DFT results

compound, space group, functional, calculated band gap E_g [eV]
Rb3Np3TiS8, "R-3m, rhombohedral", HSE06, 0.3